Calculated properties

tetragonal InNi2Ga [P4/mmm, No. 123] by r2SCAN+rVV10 -> unit cell volume 53.52 Å³, number of atoms in the cell 4
monoclinic Y(OH)Se [P2_1/m, No. 11] by DFT-r2SCAN -> unit cell volume (Z = 2) 134.2 Å³
Ga3AlP4 [Cm] by SevenNet-0 (machine-learned potential) -> unit cell volume (16 atoms) 334.0 Å³
monoclinic Hg3AsCl3 [Pm, No. 6] by DFT-PBEsol -> unit cell volume (7 atoms) 204.1 Å³
Ni3Si4O12 [P-1] by r2SCAN+U+rVV10 -> unit cell volume 214.5 Å³, number of atoms in the cell 19
tetragonal MgAl2GeN4 [I-42m, No. 121] by DFT-r2SCAN -> unit cell volume 176.6 Å³, number of formula units Z 2, volume per atom 11.04 Å³
rhombohedral Ge3Te4 [R-3m, No. 166] by rev-vdW-DF2 -> unit cell volume (hexagonal axes, 21 atoms) 578.8 Å³
Ca2PbO4 [Pbam] by r2SCAN+rVV10 -> unit cell volume (14 atoms) 191.1 Å³
RhAuPb4 [I422] by DFT-PBEsol -> unit cell volume (Z = 2) 279.1 Å³
orthorhombic Sr3WN4 [Pbca, No. 61] by DFT-r2SCAN -> unit cell volume (Z = 8) 1190 Å³, volume per atom 18.59 Å³
CuAu-ordered Ga2AsP [P-4m2, No. 115] by SevenNet-l3i5 (machine-learned potential) -> unit cell volume 88.44 Å³, number of atoms in the cell 4
SrRu2P2 [I4/mmm] by DFT-r2SCAN -> unit cell volume (Z = 2) 184.3 Å³
K2Co3(P2O7)2·2H2O [P21/c] by r2SCAN+U -> unit cell volume 673.4 Å³, number of atoms in the cell 58
tetragonal MgTaAu2 [I4/mmm, No. 139] by r2SCAN+SOC -> unit cell volume (8 atoms) 139.5 Å³
La12Fe6In [Im-3] by DFT-r2SCAN -> unit cell volume 1099 Å³, number of formula units Z 2
tetragonal Ag8Ga [I4/mmm, No. 139] by DFT-r2SCAN -> unit cell volume (18 atoms) 308.7 Å³